DFT results

## amorphous As7Ge7S23Te63
r2SCAN+rVV10 results
remark: a learned potential made the glass; the alloy has partly unmixed; its conductivities tend to be high
Cahill-Pohl minimum thermal conductivity at 300 K: 0.25 W/(m K)
Cahill-Pohl minimum thermal conductivity at high temperature: 0.25 W/(m K)
longitudinal speed of sound: 2.23 km/s
transverse speed of sound: 1.20 km/s

## amorphous Si0.82Mg0.18OxNy (N/(N+O) = 0.15)
r2SCAN+rVV10 results
remark: a learned potential made the glass; the cells have voids
Cahill-Pohl minimum thermal conductivity at 300 K: 1.2 W/(m K)
Cahill-Pohl minimum thermal conductivity at high temperature: 1.4 W/(m K)
longitudinal speed of sound: 6.45 km/s
transverse speed of sound: 3.85 km/s

## amorphous La2O3-TiO2-HfO2 (35.8 mol% HfO2 and 23.5 mol% La2O3, balance TiO2)
r2SCAN+rVV10 results
remark: a learned potential made the glass
Cahill-Pohl minimum thermal conductivity at 300 K: 0.86 W/(m K)
Cahill-Pohl minimum thermal conductivity at high temperature: 0.95 W/(m K)
longitudinal speed of sound: 4.83 km/s
transverse speed of sound: 2.49 km/s

## amorphous Si90Zr10 oxide
r2SCAN+rVV10 results
remark: a learned potential made the glass; the cells have voids
Cahill-Pohl minimum thermal conductivity at 300 K: 0.99 W/(m K)
Cahill-Pohl minimum thermal conductivity at high temperature: 1.1 W/(m K)
longitudinal speed of sound: 5.51 km/s
transverse speed of sound: 3.38 km/s

## amorphous Ge26Se50Te24
r2SCAN+rVV10 results
remark: a learned potential made the glass; its conductivities tend to be high
Cahill-Pohl minimum thermal conductivity at 300 K: 0.25 W/(m K)
Cahill-Pohl minimum thermal conductivity at high temperature: 0.26 W/(m K)
longitudinal speed of sound: 2.22 km/s
transverse speed of sound: 1.22 km/s

## amorphous Ge39Sn8Te53
r2SCAN+rVV10 results
remark: a learned potential made the glass; its conductivities tend to be high
Cahill-Pohl minimum thermal conductivity at 300 K: 0.30 W/(m K)
Cahill-Pohl minimum thermal conductivity at high temperature: 0.31 W/(m K)
longitudinal speed of sound: 2.58 km/s
transverse speed of sound: 1.43 km/s

## amorphous Zn0.35In0.33Ga0.32O1.325
r2SCAN+rVV10 results
remark: a learned potential made the glass
Cahill-Pohl minimum thermal conductivity at 300 K: 0.93 W/(m K)
Cahill-Pohl minimum thermal conductivity at high temperature: 1.0 W/(m K)
longitudinal speed of sound: 4.94 km/s
transverse speed of sound: 2.57 km/s

## amorphous Si63C23H14 at 2.222 g/cm³
r2SCAN+rVV10 results
remark: a learned potential made the glass
Cahill-Pohl minimum thermal conductivity at 300 K: 1.2 W/(m K)
Cahill-Pohl minimum thermal conductivity at high temperature: 1.5 W/(m K)
longitudinal speed of sound: 7.68 km/s
transverse speed of sound: 4.75 km/s

## amorphous As26Ge20Se54
r2SCAN+rVV10 results
remark: a learned potential made the glass; its conductivities tend to be high
Cahill-Pohl minimum thermal conductivity at 300 K: 0.28 W/(m K)
Cahill-Pohl minimum thermal conductivity at high temperature: 0.28 W/(m K)
longitudinal speed of sound: 2.31 km/s
transverse speed of sound: 1.28 km/s

## amorphous C0.89H0.11 (2.505 g/cc)
r2SCAN+rVV10 results
remark: a learned potential made the glass
Cahill-Pohl minimum thermal conductivity at 300 K: 1.9 W/(m K)
Cahill-Pohl minimum thermal conductivity at high temperature: 4.3 W/(m K)
longitudinal speed of sound: 13.2 km/s
transverse speed of sound: 7.83 km/s

## amorphous In0.92W0.08O1.62
r2SCAN+rVV10 results
remark: a learned potential made the glass
Cahill-Pohl minimum thermal conductivity at 300 K: 0.87 W/(m K)
Cahill-Pohl minimum thermal conductivity at high temperature: 0.96 W/(m K)
longitudinal speed of sound: 4.84 km/s
transverse speed of sound: 2.39 km/s

## amorphous Ge19Se81
r2SCAN+rVV10 results
remark: a learned potential made the glass; its conductivities tend to be high
Cahill-Pohl minimum thermal conductivity at 300 K: 0.23 W/(m K)
Cahill-Pohl minimum thermal conductivity at high temperature: 0.23 W/(m K)
longitudinal speed of sound: 2.01 km/s
transverse speed of sound: 1.06 km/s